First-principles data

AuInYZn (space group F4̄3m)
functional: r2SCAN
orbital-resolved DOS at EF for Y 4d (eV⁻¹ per Y atom): 0.39
orbital-resolved DOS at EF for Au 5d (eV⁻¹ per Au atom): 0.051
orbital-resolved DOS at EF for Zn 3d (eV⁻¹ per Zn atom): 0.005
orbital-resolved DOS at EF for In 5s (eV⁻¹ per In atom): 0.070
orbital-resolved DOS at EF for In 5p (eV⁻¹ per In atom): 0.25

Ag₂LaO₄ (space group C2/c), at 300 K
functional: r2SCAN
percentage ratio of third-order to harmonic forces under classical thermal sampling: 18
percentage of the inverse lifetime of heat-carrying phonons due to four-phonon collisions: 4
percentage of lattice thermal conductivity from wave-like tunnelling: 3

L12 CrPd₃ (space group Pm3̄m)
functional: r2SCAN
remark: not the ground state
N(E) within ~0.2 eV of EF: 1.368 states/eV per atom
⟨vF⟩: 2.725 10⁵ m/s
spin polarization around the Fermi energy: 50.98 %
largest atomic spin magnetic moment: 3.445 μ_B

beta-As₂BaZn₂
functional: r2SCAN+rVV10
E_f: -0.82 eV per atom

Br₃Cl₃GeLiNaPb (space group R3), 1 + 1 superlattice
functional: rSCAN
harmonic mean of the directional hole effective masses: 1.763 m_0

PdCd (space group P4/mmm)
functional: r2SCAN
reflectance (λ = 450 nm): 51 %
reflectance (λ = 550 nm): 55 %
reflectance (λ = 633 nm): 61 %
reflectance (λ = 650 nm): 63 %

CeRhSi (space group Pnma)
functional: r2SCAN
E_above_hull: 2 meV/atom
cohesive energy Ec: 5.70 eV per atom
crystallographic density Dx: 8.13 g/cm3

AlNaPo₂ (space group I4/mcm)
functional: r2SCAN+rVV10
m*_DOS (electrons): 0.27 m_0
effective density of states in the conduction band at room temperature: 3.5e+18 per cm³
energy separation to the next conduction band: 1.51 eV
effective mass (holes): 0.50 m_0
hole DOS effective mass: 1.6 m_0
effective density of states in the valence band at room temperature: 5.2e+19 per cm³

Se₄SnTe (space group C2/m)
functional: r2SCAN+rVV10
one-dimensional rms displacement of Sn atoms at 298 K: 0.116 Å
one-dimensional rms displacement of Te atoms at 298 K: 0.121 Å
one-dimensional rms displacement of Se atoms at 298 K: 0.118 Å

Ag₃BiO₃ (space group I4₁), substitutional Pb impurity at the Bi site, site 8b at 0.1 0.27 0.38, in equilibrium with the phases into which the crystal would decompose
functional: r2SCAN with HSE06 band edges
remark: further charges may be stable
E_form (EF at midgap): 0.17 eV

Cr2AlSi3 (space group P4mm)
functional: r2SCAN
ρλ along the worst axis: 41.7 ×10⁻¹⁶ Ω m²
transport spin polarisation: -98 %

TmTl(100)/Ba₃In₂O₆(001) interface
functional: r2SCAN+rVV10
shortest interatomic distance across the interface: 1.98 Å
interfacial dipole: 0.97 eV

Bi₂O₇Ti₂ (space group Ima2)
functional: r2SCAN
E_above_hull: 18 meV/atom
cohesive energy Ec: 5.49 eV per atom
crystallographic density Dx: 7.25 g/cm3
SOC-corrected formation energy: -2.329 eV per atom

C₁₂H₁₄Cl₂N₄Pd₂ (space group P2₁/c)
functional: r2SCAN+rVV10
volume: 10.1 Å3/atom

6H-CSi, at 7.5 GPa
functional: DD-RSH-CAM
theoretical Eg (direct): 4.403 eV
experiment: CSi (cubic, F-43m) at ambient pressure: smallest direct gap = 6.0 eV (300 K)

Cu₃Te₂ (space group P2₁/m)
functional: r2SCAN
ρλ along the worst axis: 45.1 ×10⁻¹⁶ Ω m²

Bi2WO6 (space group Cmc21)
functional: r2SCAN + spin-orbit coupling
band gap Eg including spin-orbit coupling (r2SCAN): 2.64 eV

Au₂Nb₂Ta₃ (space group P1̄)
functional: r2SCAN
volume-normalized absorption cross section of a small nanosphere in water (400–700 nm): 13 μm²/μm³
volume-normalized absorption cross section of a small nanosphere in water (700–1350 nm): 3.4 μm²/μm³

Pr2NiO4 (space group Cmce)
functional: r2SCAN+U
elastic stiffness C11: 235 GPa
elastic stiffness C12: 102 GPa
elastic stiffness C13: 107 GPa
elastic stiffness C22: 291 GPa
elastic stiffness C23: 116 GPa
elastic stiffness C33: 189 GPa

Cs₃GeSe₃ (space group C2/c)
functional: r2SCAN+rVV10
Ge–Se nearest-neighbor distance: 2.36 Å
Cs–Se nearest-neighbor distance: 3.49 Å

PPd₂Pt (space group Pnma)
functional: r2SCAN
DOS at EF: 0.37 per eV per atom

amorphous B58H22Si20 at 1.544 g/cm³
functional: r2SCAN+rVV10
remark: a learned potential made the glass
average number of nearest neighbors per atom: 5.429
mean nearest-neighbour bond distance: 1.900 Å
energy of formation: 0.171 eV per atom
p: -1.595 GPa

GeSi₂ (space group I4̄m2), -2.4% uniaxial strain along [001]
functional: HSE06
theoretical Eg (direct): 0.825 eV

Mo₄Ni₃ (space group Cmmm), substitutional Mn impurity at the Mo site (15-fold site), 1 in 16
functional: HISS
spin polarization around the Fermi energy: 25.44 %
total magnetic moment per cell: 13.91 μ_B
largest atomic spin magnetic moment: 4.234 μ_B